Simulation summary

We ran DFT-r2SCAN on ZrAgZnIn [Cmm2] and found that its cell volume (Z = 2) is 150.4 Å³. When Li₃CoMn₂O₆ [C2] is calculated with DFT-r2SCAN, the unit-cell volume is 211.0 Å³ and the number of atoms in the cell is 24. We ran PET-OMAD-S (machine-learned potential) on SrB₂C₂ [I4/mcm] and found that its volume of the unit cell (20 atoms) is 231.8 Å³ and its volume per atom is 11.59 Å³. When RbCd2Bi2 [I4/mmm] is calculated with r2SCAN+rVV10, the volume of the conventional unit cell is 327.7 Å³ and the number of formula units Z is 2.